DFT results

- orthorhombic C2H6O2 [P212121]: vdW-DF2 calculated smallest valence-to-conduction band gap at the same k-point 5.759 eV
- Pnma Pt2Ge3(100)/P63/mmc Zr(10-10) interface: r2SCAN+rVV10 minimum atom–atom distance between film and substrate 2.58 angstrom
- hexagonal FrAs4O6Cl [P6/mmm]: r2SCAN+rVV10 me* 0.51 m0
- monoclinic C14H14CdN6O3S2 [C2/c]: r2SCAN + SOC valence-band spin-splitting energy 0.00 meV, valence-band spin-splitting coefficient α 0.00 eV Å, conduction-band spin splitting 0.00 meV, SOC-induced spin-splitting parameter α (conduction band) 0.00 eV Å
- orthorhombic NpTa3O10 [Fddd]: r2SCAN shifted to the HSE06 gap static refractive index n(0) 2.01, electronic dielectric constant 4.03, real part of the complex refractive index at 589 nm 2.04, static electronic birefringence 0.114, optical birefringence at 589 nm 0.119, V-number 41
- orthorhombic MgLa2O4 [Cmce], lattice fixed to that of MgIn2O4: LAK calculated VBM–CBM gap 3.6 eV
- orthorhombic Pd3Au2Ga [Cmmm]: DFT (r2SCAN) plasma frequency ωp 4.98 eV, Fermi-surface rms average of vF 7.99 ×10⁵ m/s, figure of merit ρ0λ 16.9 ×10⁻¹⁶ Ω m², minimum plasma frequency 3.77 eV, maximum plasma energy ħω_p 5.79 eV, ρλ along the most favorable axis 13.6 ×10⁻¹⁶ Ω m²
- tetragonal YCoIrSi2 [I-4m2]: DFT (r2SCAN) energy width ΔE of the hyperbolic window 0.00 eV, mean ε2 over 800–2500 nm (interband only, no Drude term) 29